Within r2SCAN+D3(BJ), As7P5Te12 (Cm) is found to have a density of 5.896 g/cm³, a mean distance to the nearest neighbour of 2.621 Å, a lattice constant a of 46.60 Å, a lattice constant b of 3.938 Å, a lattice constant c of 6.840 Å and a β of the conventional cell of 97.21 °.
Within PET-OMat-S (machine-learned potential), V6IrAl (Pm-3) is found to have a formation energy of -0.34 eV/atom.
calcium lanthanum sulfide (I-42d) was studied in DFT-r2SCAN, where its electrons per atom (filled shells, La 5d) equals 1.8, its electrons per atom (filled shells, La 4f) equals 0.2, its band centre from the valence band top (filled shells, La 4f) equals -1.28 eV, its electrons per atom (filled shells, S 3p) equals 4.9 and its band centre from the valence band top (filled shells, S 3p) equals -1.76 eV.
Within PBEsol+DMFT, VMnPt4Al2 (P4mm) (sheared by +0.75% between the [100] and [001] axes) is found to have a largest lasting moment of a d shell in the paramagnet of 3.615 μB and a largest instantaneous moment of a d shell of 3.754 μB.
a (1 0 -1)-oriented nickel metavanadate surface (C2/m) was studied in r2SCAN+U+rVV10, where its surface energy equals 0.81 J/m2.
magnesium indium oxide (P4_122) was studied in DFT-r2SCAN, where its largest longitudinal e equals 0.00 C/m², its largest longitudinal d equals 0.0 pC/N, its largest shear d equals 0.1 pC/N, its size of hydrostatic d equals 0.0 pC/N, its largest longitudinal g equals 0.0 mV m/N and its largest thickness coupling k2 equals 0.0 %.
Within HSE06 + spin-orbit coupling, Ba2Sr2As2O (I4/mmm) is found to have a undoped Seebeck coefficient with scattering by density of states (600 K) of -388 μV/K and a undoped Seebeck coefficient with scattering by density of states (900 K) of -357 μV/K.
Within DFT-r2SCAN, YPdGe2 (Immm) is found to have a permittivity at 633 nm (ε1) of 0.97 and a permittivity at 633 nm (ε2) of 20.
N-type carriers in BaMgBiF (P4/nmm) was studied in HSE06 + spin-orbit coupling, where its Seebeck coefficient at 300 K (doping 1e+18 per cm³) equals -378 μV/K, its Seebeck coefficient at 300 K (doping 1e+19 per cm³) equals -189 μV/K, its Seebeck coefficient at 300 K (doping 1e+20 per cm³) equals -60 μV/K and its Seebeck coefficient at 300 K (doping 1e+21 per cm³) equals -35 μV/K.
Within DFT-r2SCAN, BaRh2GeP (I4mm) is found to have an elastic constant (C11) of 173 GPa, an elastic constant (C12) of 69.2 GPa, an elastic constant (C13) of 52.1 GPa, an elastic constant (C33) of 101 GPa, an elastic constant (C44) of 35.5 GPa and an elastic constant (C66) of 88.9 GPa.
Within PET-MAD-S 1.6 (machine-learned potential), Fr4ZnSb2 (R-3m) is found to have a lowest optical phonon at the zone centre (negative if imaginary) of 25.97 cm⁻¹.
Within r2SCAN+rVV10, a neutral missing Mo atom (VMo) (site 2 of 4) in ordered MoS0.25Se1.25Te0.5 (P1) (24-atom supercell) is found to have a mean outward shift of the defect site's first shell of neighbours of -0.002 Å and a largest shift of a host atom of 0.379 Å.